Computed values

hexagonal Hf3Mo2Ge3 (#193) by DFT-r2SCAN => unit cell volume 276.2 Å³, number of atoms in the cell 16
monoclinic Hg3S2Se (#9) by PET-MAD-S 1.6 (machine-learned potential) => unit cell volume (Z = 4) 655.0 Å³
LuAl3C3 (P63/mmc) by r²SCAN+D3 => unit cell volume (14 atoms) 167.4 Å³
triclinic Sr2YBiSe5 (#2) by DFT-r2SCAN => unit cell volume (36 atoms) 1136 Å³
tetragonal YInOSe2 (#129) by MACE-MPA-0 (machine-learned potential) => unit cell volume (Z = 2) 219.8 Å³
A15 Ti3Ir (#223) by revTPSS => unit cell volume 122.7 Å³, number of atoms in the cell 8
Al3NbO6 (P-1) by DFT-r2SCAN => unit cell volume (20 atoms) 187.2 Å³
monoclinic Al4N3Sb (#8) by DFT-PBEsol => unit cell volume (16 atoms) 236.5 Å³